DFT (r2SCAN) run on MnTiAs2 (P-3m1, trigonal) finished: max. atomic moment = 3.78 Bohr magnetons, μ0M = 0.70 T, abs((N_↑ − N_↓)/(N_↑ + N_↓)) at EF = 1 %, FM stabilisation energy against the most favourable competing order = 42 meV per magnetic atom
r2SCAN+rVV10 run on SnHgNa2Se4 (I-4, tetragonal) finished: density = 4.74 g/cm3, E_coh = 2.89 eV/atom